GGA-PBEsol predicts that zinc incorporated on the cadmium sublattice (site 3 of 3) in CuCd₆InO₈ in #111 (substitution level 1/12) has a density of states within about 0.4 eV of the Fermi level of 0.232 states/eV per atom, a spin polarisation near the Fermi level of -39.31 %, a net spin moment of the cell of 0.863 μB and a largest spin moment on one atom of 0.305 μB.

GGA-PBEsol gives Cs2PbCrCl6 in Fm-3m (spins ferromagnetic) a density of states within about 0.4 eV of the Fermi level of 0.202 states/eV per atom, a spin polarisation near the Fermi level of 100 %, a largest spin moment on one atom of 3.507 μB, a shear modulus (Hill average) of 13.69 GPa, a Young's modulus (Hill average) of 36.00 GPa and an elastic constant C11 of 62.15 GPa.